Computed values

Crystal & Space group & Method & Elastic stiffness constant C12 [GPa] & Elastic stiffness constant C13 [GPa] & Elastic stiffness constant C33 [GPa] & Elastic stiffness constant C44 [GPa] & Largest single-site spin moment (m_max) [μ_B] & Element-resolved orbital moment for the most magnetic element [μ_B] \\
\hline
MnRh2Sb & I4/mmm & r²SCAN & 130.0 & 153.9 & 264.4 & 84.73 & 4.057 & 0.021 \\